Calculated properties

compound  space group  theory  remark  net magnetic moment [μB per formula unit]
Li2UBr6  #163  LDA+U  not the ground state  2.00
Ba4Sr3O2(O2)5  #15  HSE06  -  0.00
NaLiPb2F6  R3  r2SCAN  -  0.00
SmCuO3  #62  r²SCAN+U  4f moments left out  0.00
V3S  #121  r2SCAN  -  0.00
V6MoCr5  Cmmm  r2SCAN  -  3.5
Li3Ir2Pd  #187  r2SCAN  -  0.00
VGa3  Pm-3n  r²SCAN+rVV10  not the ground state  2.9
CoSi64  P-43m  r2SCAN  -  1.07
BaPb2WO6  R-3  HSEsol  -  0.00
ZrTiSn  #139  PBE  -  0.00
CaMnIrGe2  #119  HSE06  other calculations of this phase find no net moment  3.35
CaLa5Sn2  #139  r2SCAN  -  0.00
CsBaCoFeO4  #12  r2SCAN  -  0.00
KCuHfTe3  P21/m  r²SCAN+rVV10  -  0.00
Na6MgCH4I8  #44  r2SCAN  -  0.00
stannite Cu2MgSnS4  -  r²SCANh  -  0.00
UNpAlB6  #55  r2SCAN  -  0.00
LiOsO4  #12  r²SCAN+rVV10  -  0.00
CsY2CuS4  #63  r2SCAN  -  0.00
Na2O  Fm-3m  r2SCAN  -  0.00
NaGaH4  #121  r2SCAN  -  0.00
TiVTe4  #10  r²SCAN+D4  -  1.53
CsRbB11C  #99  r2SCAN  -  0.00